Na2ReH9 (Pnma) by r2SCAN meta-GGA -> mean Bader charge (Na) 0.88 e, mean Bader charge (Re) 1.20 e, mean Bader charge (H) -0.33 e
Tb3WB7 (Cmcm, No. 63) by r2SCAN meta-GGA -> mean Bader charge (Tb) 1.51 e, mean Bader charge (W) 0.88 e, mean Bader charge (B) -0.77 e
YFe2Al2C (P4/mmm, No. 123) by r2SCAN meta-GGA -> mean Bader charge (Y) 1.55 e, mean Bader charge (Fe) -0.71 e, mean Bader charge (Al) 0.60 e, mean Bader charge (C) -1.34 e
La2WMoC3 (Cm, No. 8) by r2SCAN meta-GGA -> mean Bader charge (La) 1.44 e, mean Bader charge (W) 1.09 e, mean Bader charge (Mo) 0.94 e, mean Bader charge (C) -1.64 e
TiFeRuSn (F-43m, No. 216) by r2SCAN meta-GGA -> mean Bader charge (Ti) 1.40 e, mean Bader charge (Fe) -0.39 e, mean Bader charge (Ru) -1.21 e, mean Bader charge (Sn) 0.20 e
La3Ir2Ga4 (C2/m) by r2SCAN meta-GGA -> mean Bader charge (La) 1.50 e, mean Bader charge (Ir) -1.56 e, mean Bader charge (Ga) -0.34 e
SrPd2Al (P63/mmc, No. 194) by r2SCAN meta-GGA -> mean Bader charge (Sr) 1.39 e, mean Bader charge (Pd) -1.43 e, mean Bader charge (Al) 1.47 e
Mg5Pt4Sn (P4/mmm, No. 123) by r2SCAN meta-GGA -> mean Bader charge (Mg) 1.61 e, mean Bader charge (Pt) -1.77 e, mean Bader charge (Sn) -0.95 e
Hf3TiN (Pm-3m) by r2SCAN meta-GGA -> mean Bader charge (Hf) 0.60 e, mean Bader charge (Ti) 0.34 e, mean Bader charge (N) -2.15 e
C10H22Br2N2 (C2/c) by r2SCAN+rVV10 -> mean Bader charge (C) 0.12 e, mean Bader charge (H) 0.11 e, mean Bader charge (N) -1.11 e, mean Bader charge (Br) -0.73 e
YRh3P (I4mm) by r2SCAN meta-GGA -> mean Bader charge (Y) 1.82 e, mean Bader charge (Rh) -0.56 e, mean Bader charge (P) -0.15 e
C7H4BrF2NO (P212121, No. 19) by r2SCAN+rVV10 -> mean Bader charge (C) 0.45 e, mean Bader charge (H) 0.22 e, mean Bader charge (O) -1.25 e, mean Bader charge (N) -1.34 e, mean Bader charge (Br) -0.04 e, mean Bader charge (F) -0.68 e
Hf2Ti4In3N3 (C2/c) by r2SCAN meta-GGA -> mean Bader charge (Hf) 1.54 e, mean Bader charge (Ti) 1.38 e, mean Bader charge (In) -0.89 e, mean Bader charge (N) -1.98 e
Tl2CeNp2S6 (C2/m, No. 12) by r2SCAN+rVV10 -> mean Bader charge (Tl) 0.62 e, mean Bader charge (Ce) 1.91 e, mean Bader charge (Np) 1.92 e, mean Bader charge (S) -1.17 e
CuMnP2S6 (C2, No. 5) by r2SCAN+rVV10 -> mean Bader charge (Cu) 0.71 e, mean Bader charge (Mn) 1.29 e, mean Bader charge (P) 1.34 e, mean Bader charge (S) -0.78 e
CoPdSn4 (P4/mmm, No. 123) by r2SCAN meta-GGA -> mean Bader charge (Co) -0.46 e, mean Bader charge (Pd) -0.86 e, mean Bader charge (Sn) 0.33 e